[r²SCAN+rVV10] PtAl3 (space group Pnma): unit cell volume (16 atoms) = 259.2 Å³
[DFT-PBEsol] Co2Pt3Cu7 (space group Cmmm): volume of the conventional unit cell (Z = 2) = 293.7 Å³
[DFT-r2SCAN] Y2Zn3 (space group Cmcm, no. 63): cell volume V (Z = 4) = 428.6 Å³
[DFT-r2SCAN] Ba2Au2Sn15 (space group C2/m): unit-cell volume = 2697 Å³, number of atoms in the cell = 76
[DFT-PBEsol] Nb4VCN4 (space group P-6m2): volume of the conventional unit cell = 103.4 Å³, number of formula units Z = 1
[DFT-r2SCAN] BaAu2O4 (space group Cmmm, no. 65): volume of the conventional unit cell = 246.0 Å³, number of formula units Z = 2
[DFT-r2SCAN] β-trisilicon tetranitride: conventional cell volume (Z = 2) = 145.5 Å³, volume per atom = 10.40 Å³
[revTPSS] K2CdSe2O6 (space group R-3m, no. 166): unit-cell volume (hexagonal axes) = 546.5 Å³, number of atoms in the cell = 33, volume per atom = 16.56 Å³
[r²SCAN+rVV10] Nb6NiCu (space group Pm-3, no. 200): unit cell volume (8 atoms) = 130.4 Å³
[MACE-MPA-0 (machine-learned potential)] TaNb2W4Ru (space group R-3m, no. 166): unit cell volume (hexagonal axes, Z = 3) = 395.7 Å³
[DFT-r2SCAN] Sn3CGe2 (space group P-4m2, no. 115): unit cell volume = 288.8 Å³, number of atoms in the cell = 12
[DFT (LDA)] IrAl3 (space group P63/mmc): conventional cell volume = 119.7 Å³, number of atoms in the cell = 8
[vdW-DF2] Cd2SePo (space group I-42d, no. 122): volume of the unit cell (Z = 4) = 598.6 Å³
[DFT-PBEsol] Mg2Cd2Te3S (space group Pm, no. 6): unit-cell volume = 264.4 Å³, number of atoms in the cell = 8
[DFT-HSE06] Ba3Fe2SnO9 (space group P-3m1): cell volume = 192.9 Å³, number of formula units Z = 1
[DFT-PBEsol] Ir4PtNi (space group Pm, no. 6): unit cell volume = 165.0 Å³, number of formula units Z = 2
[PET-MAD-S 1.6 (machine-learned potential)] In3Bi3Se7S (space group R3m): unit-cell volume (hexagonal axes) = 1274 Å³, number of formula units Z = 3
[DFT-r2SCAN] CaRhO3 (space group Pbam, no. 55): cell volume = 225.6 Å³, number of atoms in the cell = 20, volume per atom = 11.28 Å³
[DFT-r2SCAN] K2InH2(BH4) (space group P21/c, no. 14): volume of the unit cell (40 atoms) = 674.0 Å³
[DFT-PBEsol] MoCo2PtSi5 (space group Cm): conventional cell volume (18 atoms) = 252.2 Å³
[DFT-r2SCAN] Ti4CN3 (space group Pmmm, no. 47): conventional cell volume (Z = 1) = 77.04 Å³
[optB88-vdW] CaAl2Si2-type BaCd2As2: cell volume V = 143.8 Å³, number of atoms in the cell = 5, volume per atom = 28.77 Å³
[DFT-r2SCAN] In14WN16 (space group Pmn21, no. 31): unit cell volume = 981.5 Å³, number of atoms in the cell = 62, volume per atom = 15.83 Å³
[vdW-DF-cx] ScAlN2 (space group R-3m, no. 166): unit cell volume (hexagonal axes) = 118.6 Å³, number of formula units Z = 3